r2SCANh gives cubic yttrium(III) oxide a ΔHf of -3.89 eV/atom. As measured, it has a formation enthalpy of -1907 kJ/mol (298 K). DFT (LDA) gives tetragonal Ba₂ScNaO₄ in P4/mmm a lowest zone-centre optic mode frequency (negative when imaginary) of 72.00 cm⁻¹. r2SCAN+SOC gives holes in NaC3H2O3N3·H2O in P-1 (remark: The holes are so heavy that they may hop rather than move in bands, which the calculation assumes) a Seebeck coefficient at 300 K and a carrier concentration of 1e+18 cm⁻³ of 783 μV/K, a Seebeck coefficient at 300 K and a carrier concentration of 1e+19 cm⁻³ of 584 μV/K, a Seebeck coefficient at 300 K and a carrier concentration of 1e+20 cm⁻³ of 386 μV/K and a Seebeck coefficient at 300 K and a carrier concentration of 1e+21 cm⁻³ of 188 μV/K. r2SCAN+SOC predicts that valence-band holes in monoclinic CuSnSbSe₃ in P2₁/m (remark: The undoped crystal's own electrons and holes change the coefficient by 10 μV/K or more up to 10¹⁹ per cm³ at 600 K and up to 10²⁰ at 900 K, and the second set's often at heavier doping and lower temperature too. Those values, of which some even have their sign reversed, hang on the gap, and on giving electrons and holes the same relaxation time. r2SCAN usually makes a gap too narrow. HSE06 gives these bands a gap of 0.66 eV) has a Seebeck coefficient at 900 K and a carrier concentration of 1e+18 cm⁻³ of -7 μV/K, a Seebeck coefficient at 900 K and a carrier concentration of 1e+19 cm⁻³ of 91 μV/K, a Seebeck coefficient at 900 K and a carrier concentration of 1e+20 cm⁻³ of 235 μV/K and a Seebeck coefficient at 900 K and a carrier concentration of 1e+21 cm⁻³ of 92 μV/K. DFT-r2SCAN predicts that triclinic CaGe₂O₅ (absolute temperature 600 K) has an a-axis phonon thermal conductivity κph of 3.8 W m⁻¹ K⁻¹, a κL,b of 3.9 W m⁻¹ K⁻¹ and a κph ∥ c of 3.8 W m⁻¹ K⁻¹. DFT-r2SCAN predicts that tetragonal Ru₄Rh₅ in I4/mmm has a worst-axis ρ0λ of 7.28 ×10⁻¹⁶ Ω m². DFT-r2SCAN gives NaBa3IrO6 in R-3c a largest sphere-integrated spin magnetisation of 0.82 Bohr magnetons. DFT-HSE06 predicts that the monoclinic K₂Zn₂Si₈O₁₉ (100) surface in C2 (top layer O, then ZnSiO, from the bulk band edges) has a conduction band minimum below the vacuum level of 1.39 eV. DFT-HSE06 predicts that orthorhombic Zn₂AlO₂N in Cmc2₁ (carriers: holes) has a hole mass mh along the lowest-mass direction with the HSE06 hybrid functional of 0.55 m0, a mh* in the heaviest direction (HSE06) of 4.70 m0, an assured DOS mass md* for holes from HSE06 of 2.32 m0, a valence band complexity factor Nv*K* from HSE06 of 2.4, an assured hole complexity factor calculated with the HSE06 hybrid functional of 2.4 and a minimum vertical separation between the two highest valence bands near the VBM (HSE06) of 0.00 eV. DFT-HSE06 predicts that tetragonal Sn₄CdSe₅ in I4/m has a calculated minimum direct band gap of 0.423 eV. DFT-PBEsol gives monoclinic ordered La₃N₂Se₀.₅S₀.₅ in C2/m an atomic volume of 20.4 Å3/atom. PBEsol, with HSE06's band energies predicts that orthorhombic Zn₂AlAsSe₂ in Cmc2₁ (carriers: electrons) has a μe (best axis, full e–ph matrix elements) of 1100 cm2/V·s, a product of the electron mobility and the 3/2 power of the relative DOS effective mass of 52 cm2/V·s, an electron momentum relaxation time of 83 fs, an n-type Seebeck coefficient magnitude predicted by that model for 10¹⁸ carriers/cm³ of 210 μV/K, a relative contribution of acoustic phonons to the resistivity for conduction electrons, to the nearest 5 per cent of 0.00 % and an n-type density-of-states effective mass from HSE06 bands of 0.14 m0. r2SCAN+rVV10 gives orthorhombic Na₂AgSb in Cmcm a root-mean-square displacement of Na along one axis at 298 K of 0.164 angstrom, a root-mean-square displacement of Ag along one axis at 298 K of 0.144 angstrom and a root-mean-square displacement of Sb along one axis at 298 K of 0.116 angstrom. r2SCAN+U predicts that tetragonal MnPtO₄ in I4₁md has a ΔHf of -1.26 eV/atom. PET-MAD-S 1.6 (machine-learned potential) gives an In atom occupying a W lattice site in hexagonal WRh₃ in P6₃/mmc (substitution level 1/6) a substitution energy of 0.04 eV. B3LYP gives orthorhombic ordered CsNa₀.₅Li₀.₅Te₀.₂₅Se₀.₇₅ in Fmm2 a lowest zone-centre optic mode frequency (negative when imaginary) of -37.31 cm⁻¹.